1. Cs3(B12H12)Br (R-3m, rhombohedral): r2SCAN me* (DOS) 0.42 m₀, NC (300 K) 6.8e+18 cm⁻³, energy offset of the second conduction band from the first 0.38 eV, effective hole mass 2.7 m₀, density-of-states mass md* for holes 12 m₀, hole effective density of states (Nv) at 300 K 1e+21 cm⁻³
2. K3(HF)2(HSO4)(SO4) (C2): r2SCAN me* (DOS) 0.55 m₀, NC (300 K) 1e+19 cm⁻³, energy offset of the second conduction band from the first 1.41 eV, density-of-states mass md* for holes 30 m₀, hole effective density of states (Nv) at 300 K 4.2e+21 cm⁻³, valence-band separation Ev1 − Ev2 0.00 eV
3. NaTlBr2 (R-3m, rhombohedral): r²SCAN+rVV10 me* (DOS) 1.2 m₀, NC (300 K) 3.3e+19 cm⁻³, energy offset of the second conduction band from the first 2.20 eV, effective hole mass 0.76 m₀, density-of-states mass md* for holes 0.96 m₀, hole effective density of states (Nv) at 300 K 2.4e+19 cm⁻³
4. LaWN3 (R3m, rhombohedral): r2SCAN me* (DOS) 2.1 m₀, NC (300 K) 7.4e+19 cm⁻³, energy offset of the second conduction band from the first 0.24 eV, effective hole mass 0.79 m₀, density-of-states mass md* for holes 0.80 m₀, hole effective density of states (Nv) at 300 K 1.8e+19 cm⁻³
5. YbY2S4 (I-42d, tetragonal): r2SCAN me* (DOS) 0.83 m₀, NC (300 K) 1.9e+19 cm⁻³, energy offset of the second conduction band from the first 0.00 eV, density-of-states mass md* for holes 48 m₀, hole effective density of states (Nv) at 300 K 8.3e+21 cm⁻³, valence-band separation Ev1 − Ev2 0.00 eV
6. defect chalcopyrite CdIn2Se4 (I-4, tetragonal): r²SCAN+rVV10 me* (DOS) 0.15 m₀, NC (300 K) 1.4e+18 cm⁻³, energy offset of the second conduction band from the first 1.70 eV, effective hole mass 0.78 m₀, density-of-states mass md* for holes 1.7 m₀, hole effective density of states (Nv) at 300 K 5.5e+19 cm⁻³
7. Li4Dy3TmTe8 (R-3m, rhombohedral): r²SCAN+rVV10 me* (DOS) 0.91 m₀, NC (300 K) 2.2e+19 cm⁻³, energy offset of the second conduction band from the first 0.01 eV, effective hole mass 0.57 m₀, density-of-states mass md* for holes 1.8 m₀, hole effective density of states (Nv) at 300 K 6.1e+19 cm⁻³
8. Lu2W3O12 (C2/c, monoclinic): r2SCAN me* (DOS) 3.8 m₀, NC (300 K) 1.9e+20 cm⁻³, energy offset of the second conduction band from the first 0.00 eV, effective hole mass 5.2 m₀, density-of-states mass md* for holes 6.9 m₀, hole effective density of states (Nv) at 300 K 4.6e+20 cm⁻³
9. LiInSn2Cl6 (R3): r²SCAN+rVV10 me* (DOS) 3.3 m₀, NC (300 K) 1.5e+20 cm⁻³, energy offset of the second conduction band from the first 0.01 eV, effective hole mass 0.76 m₀, density-of-states mass md* for holes 0.73 m₀, hole effective density of states (Nv) at 300 K 1.6e+19 cm⁻³
10. MgPdO3 (R3c): r2SCAN me* (DOS) 3.6 m₀, NC (300 K) 1.7e+20 cm⁻³, energy offset of the second conduction band from the first 0.62 eV, effective hole mass 2.2 m₀, density-of-states mass md* for holes 5.8 m₀, hole effective density of states (Nv) at 300 K 3.5e+20 cm⁻³
11. Li2VSiO5 (P4/nmm): r²SCAN+U me* (DOS) 11 m₀, NC (300 K) 9.4e+20 cm⁻³, energy of the next same-spin conduction band above the lowest conduction band 0.00 eV, effective hole mass 44 m₀, density-of-states mass md* for holes 25 m₀, hole effective density of states (Nv) at 300 K 3.2e+21 cm⁻³
12. C12H14Cl2N2O2 (C2/c, monoclinic): r²SCAN+rVV10 me* (DOS) 3.9 m₀, NC (300 K) 2e+20 cm⁻³, energy offset of the second conduction band from the first 0.00 eV, effective hole mass 5.0 m₀, density-of-states mass md* for holes 6.1 m₀, hole effective density of states (Nv) at 300 K 3.8e+20 cm⁻³
13. BaCoRuO5 (P-1, triclinic): r²SCAN+U me* (DOS) 1.5 m₀, NC (300 K) 4.6e+19 cm⁻³, energy of the next same-spin conduction band above the lowest conduction band 0.14 eV, energy separation to the opposite-spin conduction band minimum 0.29 eV, effective hole mass 1.7 m₀, density-of-states mass md* for holes 1.1 m₀
14. LiTlY2Cl8 (P2/m, monoclinic): r²SCAN+rVV10 me* (DOS) 5.3 m₀, NC (300 K) 3e+20 cm⁻³, energy offset of the second conduction band from the first 0.52 eV, effective hole mass 1.4 m₀, density-of-states mass md* for holes 2.5 m₀, hole effective density of states (Nv) at 300 K 1e+20 cm⁻³
15. Ba2MgPuO6 (Fm-3m, cubic): r2SCAN me* (DOS) 22 m₀, NC (300 K) 2.5e+21 cm⁻³, energy of the next same-spin conduction band above the lowest conduction band 0.00 eV, effective hole mass 3.6 m₀, density-of-states mass md* for holes 4.1 m₀, hole effective density of states (Nv) at 300 K 2.1e+20 cm⁻³
16. RbLiNpBr5 (C2/c): r²SCAN+rVV10 me* (DOS) 22 m₀, NC (300 K) 2.5e+21 cm⁻³, energy of the next same-spin conduction band above the lowest conduction band 0.06 eV, effective hole mass 15 m₀, density-of-states mass md* for holes 13 m₀, hole effective density of states (Nv) at 300 K 1.2e+21 cm⁻³
17. CdPdNpO6 (P-31c, trigonal): r2SCAN me* (DOS) 11 m₀, NC (300 K) 8.7e+20 cm⁻³, energy of the next same-spin conduction band above the lowest conduction band 0.00 eV, effective hole mass 38 m₀, density-of-states mass md* for holes 27 m₀, hole effective density of states (Nv) at 300 K 3.6e+21 cm⁻³
18. TlCe(CO3)2 (C2/c, monoclinic): r²SCAN+U me* (DOS) 16 m₀, NC (300 K) 1.6e+21 cm⁻³, energy of the next same-spin conduction band above the lowest conduction band 0.00 eV, energy separation to the opposite-spin conduction band minimum 0.72 eV, density-of-states mass md* for holes 31 m₀, hole effective density of states (Nv) at 300 K 4.3e+21 cm⁻³
19. Rb3LaCe2Se6 (C2/m, monoclinic): r²SCAN+rVV10 me* (DOS) 22 m₀, NC (300 K) 2.7e+21 cm⁻³, energy of the next same-spin conduction band above the lowest conduction band 0.00 eV, density-of-states mass md* for holes 31 m₀, hole effective density of states (Nv) at 300 K 4.3e+21 cm⁻³, ΔE to next VB (same spin) 1.54 eV
20. InB3O6 (C2): r2SCAN me* (DOS) 0.61 m₀, NC (300 K) 1.2e+19 cm⁻³, energy offset of the second conduction band from the first 3.38 eV, effective hole mass 3.1 m₀, density-of-states mass md* for holes 3.1 m₀, hole effective density of states (Nv) at 300 K 1.4e+20 cm⁻³
21. Cs5RbCl6 (C2/m, monoclinic): r²SCAN+rVV10 me* (DOS) 0.42 m₀, NC (300 K) 6.8e+18 cm⁻³, energy offset of the second conduction band from the first 1.09 eV, effective hole mass 5.8 m₀, density-of-states mass md* for holes 24 m₀, hole effective density of states (Nv) at 300 K 3e+21 cm⁻³
22. RbCuThS3 (Cmcm): r²SCAN+rVV10 me* (DOS) 1.1 m₀, NC (300 K) 2.9e+19 cm⁻³, energy offset of the second conduction band from the first 0.21 eV, effective hole mass 2.1 m₀, density-of-states mass md* for holes 3.9 m₀, hole effective density of states (Nv) at 300 K 2e+20 cm⁻³
23. K3AgMnCl6 (R-3c, rhombohedral): r²SCAN+U+rVV10 me* (DOS) 0.48 m₀, NC (300 K) 8.3e+18 cm⁻³, energy of the next same-spin conduction band above the lowest conduction band 0.60 eV, effective hole mass 10 m₀, density-of-states mass md* for holes 14 m₀, hole effective density of states (Nv) at 300 K 1.4e+21 cm⁻³
24. ordered CdGe0.5Si0.5As2 (I-4, tetragonal): r²SCAN+rVV10 me* (DOS) 0.058 m₀, NC (300 K) 3.5e+17 cm⁻³, energy offset of the second conduction band from the first 0.74 eV, effective hole mass 0.28 m₀, density-of-states mass md* for holes 0.32 m₀, hole effective density of states (Nv) at 300 K 4.6e+18 cm⁻³